Simulation summary

Crystal & Space group & Case & Theory & Remark & Result \\
\hline
orthorhombic BiCaCoLa2 & Imma, no. 74 & - & r2SCAN meta-GGA & - & density of states within about 0.2 eV of the Fermi level 0.603 states/eV per atom \\
tetragonal Ni4P2Y & P4_2/mnm, no. 136 & (001) facet, 8.9 Å film & MVS & - & density of states within about 0.2 eV of the Fermi level 0.806 states/eV per atom \\
tetragonal AgMgSn & I4/mmm, no. 139 & - & r2SCAN meta-GGA & doubtful & density of states within about 0.2 eV of the Fermi level 0.366 states/eV per atom \\
AlB2-type B2Nb & - & +3.6% biaxial strain in the (10-10) plane & HSE12s & - & density of states within about 0.2 eV of the Fermi level 0.325 states/eV per atom; mean Fermi velocity 9.015 10⁵ m/s \\
tetragonal As4Cd2InV & I-4, no. 82 & +0.75% biaxial strain in the (001) plane & DFT (PBEsol) & - & density of states within about 0.2 eV of the Fermi level 0.189 states/eV per atom; energy relative to the unstrained cell 0.462 meV/atom; mean in-plane stress, positive in tension 0.393 GPa \\
orthorhombic CoIn2Ir3Zr2 & C222, no. 21 & +1% biaxial strain in the (010) plane & rev-vdW-DF2 & - & density of states within about 0.2 eV of the Fermi level 0.372 states/eV per atom \\
trigonal CHf6 & P-31m, no. 162 & - & SOGGA & - & density of states within about 0.2 eV of the Fermi level 0.694 states/eV per atom \\
Sc2Pt3Al & R-3m & - & AM05 & - & density of states within about 0.2 eV of the Fermi level 0.515 states/eV per atom \\
rhombohedral Mg4PdZn2 & R-3m, no. 166 & - & r2SCAN meta-GGA & - & density of states within about 0.2 eV of the Fermi level 0.291 states/eV per atom; shear modulus (Hill average) 24.76 GPa; Young's modulus (Hill average) 64.89 GPa; elastic constant C11 107.9 GPa; elastic constant C12 49.49 GPa; elastic constant C13 22.70 GPa \\
hexagonal Se2Te4Ti3 & P-6m2, no. 187 & - & optB86b-vdW & - & density of states within about 0.2 eV of the Fermi level 0.613 states/eV per atom \\
θ-TaN & P-6m2 & - & r2SCAN+rVV10 & - & density of states within about 0.2 eV of the Fermi level 0.029 states/eV per atom \\
delta-Al3Pd2 & - & +3.38% shear strain between [0001] and [11-20] & revTPSS & - & density of states within about 0.2 eV of the Fermi level 0.240 states/eV per atom \\
tetragonal S4ScY4 & I4/m, no. 87 & (100) facet, 8.4 Å film & HSE06 hybrid DFT & - & density of states within about 0.2 eV of the Fermi level 0.462 states/eV per atom \\
ZrSnSe3Te & P3m1 & - & mBEEF & - & density of states within about 0.2 eV of the Fermi level 0.175 states/eV per atom \\
trigonal F6MoNa2 & P-31m, no. 162 & +1.5% biaxial strain in the (10-10) plane, other dimensions held & DFT (PBEsol) & - & density of states within about 0.2 eV of the Fermi level 0.878 states/eV per atom; spin polarisation near the Fermi level 100 %; largest spin moment on one atom 1.689 μB \\
tetragonal Pt2Ti3W & P4/mmm, no. 123 & - & WC & - & density of states within about 0.2 eV of the Fermi level 0.952 states/eV per atom \\
tetragonal BPt & I4_1/amd, no. 141 & - & HSE06 hybrid DFT & - & density of states within about 0.2 eV of the Fermi level 0.276 states/eV per atom \\
monoclinic Cu2La2O5 & C2/m, no. 12 & - & OFR2 & - & density of states within about 0.2 eV of the Fermi level 0.274 states/eV per atom \\
Fe4C2AsSe & P-6m2 & - & GAM & doubtful: it relaxed to a cell whose proportions differ from the given one's by over 8% & density of states within about 0.2 eV of the Fermi level 0.843 states/eV per atom; spin polarisation near the Fermi level -61.53 %; largest spin moment on one atom 2.176 μB \\
tetragonal Al3Pt2Ru2Ti & P4mm, no. 99 & - & r2SCAN+SOC & - & density of states within about 0.2 eV of the Fermi level 0.277 states/eV per atom \\
tetragonal AgHfZr & P4/mmm, no. 123 & - & DFT (PBEsol) & - & density of states within about 0.2 eV of the Fermi level 0.521 states/eV per atom; shear modulus (Hill average) 48.84 GPa; Young's modulus (Hill average) 128.9 GPa; energy relative to the P4/nmm structure -0.39 meV/atom; Poisson's ratio (Hill average) 0.319; longitudinal speed of sound in a polycrystal 4.219 km/s \\
1T-S2Ta & - & -1.2% biaxial strain in the (0001) plane & rVV10 & - & density of states within about 0.2 eV of the Fermi level 0.500 states/eV per atom; mean Fermi velocity 5.241 10⁵ m/s; energy relative to the unstrained cell 3.258 meV/atom; mean in-plane stress, positive in tension -2.278 GPa \\
orthorhombic Au2CaSrZn & Imm2, no. 44 & - & DFT (PBEsol) & - & density of states within about 0.2 eV of the Fermi level 0.452 states/eV per atom \\
tetragonal InNSr & P4/nmm, no. 129 & - & WC & - & density of states within about 0.2 eV of the Fermi level 0.173 states/eV per atom \\
SrZrPt2 & P4/mmm & (110) surface, 12.0 Å film & rMS-RPBEl & - & density of states within about 0.2 eV of the Fermi level 0.639 states/eV per atom \\
ZrVSe2Te2 & P3m1 & - & DFT-LDA & - & density of states within about 0.2 eV of the Fermi level 0.554 states/eV per atom; spin polarisation near the Fermi level 11.54 %; largest spin moment on one atom 0.840 μB \\
tetragonal CaNPt & P4_2/mmc, no. 131 & - & mTASK & - & density of states within about 0.2 eV of the Fermi level 0.254 states/eV per atom \\
tetragonal AlGe4Ni3Y2 & P-4m2, no. 115 & - & DFT (PBEsol) & doubtful & density of states within about 0.2 eV of the Fermi level 0.321 states/eV per atom \\
Au6Ag2Ge & Cmmm & (010) surface, 7.0 Å film & HSE06 hybrid DFT & - & density of states within about 0.2 eV of the Fermi level 0.324 states/eV per atom \\
tetragonal Mg3OsSc2 & P4/mmm, no. 123 & - & r2SCAN meta-GGA & - & density of states within about 0.2 eV of the Fermi level 0.374 states/eV per atom \\
HfTi2C2N & P3m1 & - & SCAN & - & density of states within about 0.2 eV of the Fermi level 0.200 states/eV per atom \\
Ti4Nb4Ir & I4/mmm & (100) surface, 9.6 Å film & r2SCAN meta-GGA & - & density of states within about 0.2 eV of the Fermi level 1.054 states/eV per atom \\